Simulation summary

Compound; Symmetry; Method; Result
MgSi23; Pm-3n; DFT-r2SCAN; "smallest silicon–silicon separation d_min 2.36 Å; distance between the nearest magnesium and silicon atoms 3.23 Å"
ordered Mg0.5Zn0.5Au; I-4m2; DFT-r2SCAN; "distance between the nearest gold and zinc atoms 2.77 Å; distance between the nearest magnesium and gold atoms 2.77 Å"
Hf2TaRh; P4/mmm; DFT-r2SCAN; "distance between the nearest hafnium and rhodium atoms 2.82 Å; distance between the nearest hafnium and tantalum atoms 2.95 Å"
La2Mg4CoPt; Amm2; DFT-r2SCAN; "distance between the nearest magnesium and cobalt atoms 2.79 Å; distance between the nearest magnesium and platinum atoms 2.79 Å; distance between the nearest lanthanum and cobalt atoms 2.95 Å; distance between the nearest lanthanum and platinum atoms 2.99 Å"
Sc2HfZn; P4/mmm; DFT-r2SCAN; "distance between the nearest scandium and zinc atoms 2.91 Å; distance between the nearest scandium and hafnium atoms 3.19 Å"
C15H13BrO4; P-1; r2SCAN+rVV10; "distance between the nearest carbon and hydrogen atoms 1.08 Å; distance between the nearest carbon and oxygen atoms 1.20 Å; smallest carbon–carbon separation d_min 1.33 Å; distance between the nearest carbon and bromine atoms 1.91 Å"
PaTaMn2H6; R-3m; DFT-r2SCAN; "distance between the nearest manganese and hydrogen atoms 1.62 Å; distance between the nearest tantalum and hydrogen atoms 2.01 Å; distance between the nearest protactinium and hydrogen atoms 2.37 Å"
K4CrO5; I4; DFT-r2SCAN; "distance between the nearest chromium and oxygen atoms 1.66 Å; distance between the nearest potassium and oxygen atoms 2.57 Å"
Cs4Ag3CuF12; Im-3m; r2SCAN+U; "distance between the nearest copper and fluorine atoms 1.92 Å; distance between the nearest silver and fluorine atoms 2.19 Å; distance between the nearest cesium and fluorine atoms 3.10 Å"
C12H10CdCl2N6S2; P2/c; r2SCAN+rVV10; "distance between the nearest hydrogen and chlorine atoms 2.13 Å; distance between the nearest cadmium and nitrogen atoms 2.20 Å"
Zr2ZnSb; P21/m; DFT-r2SCAN; "distance between the nearest zinc and antimony atoms 2.69 Å; distance between the nearest zirconium and zinc atoms 2.73 Å"
Dy2Mo3Si4; P21/c; DFT-r2SCAN; "smallest silicon–silicon separation d_min 2.51 Å; distance between the nearest molybdenum and silicon atoms 2.52 Å; distance between the nearest dysprosium and silicon atoms 2.80 Å"
Y2Pd4ZnSn3; P-4m2; DFT-r2SCAN; "distance between the nearest palladium and tin atoms 2.55 Å; distance between the nearest palladium and zinc atoms 2.61 Å; distance between the nearest yttrium and palladium atoms 3.28 Å"
Ba5Ag2Au; C2/c; DFT-r2SCAN; "distance between the nearest barium and gold atoms 3.19 Å; distance between the nearest barium and silver atoms 3.45 Å"
Mg2Ag3In; C2/c; DFT-r2SCAN; "distance between the nearest magnesium and silver atoms 2.83 Å; distance between the nearest silver and indium atoms 2.86 Å"
YZrNi4; F-43m; DFT-r2SCAN; "smallest nickel–nickel separation d_min 2.47 Å; distance between the nearest yttrium and nickel atoms 2.91 Å; distance between the nearest zirconium and nickel atoms 2.91 Å"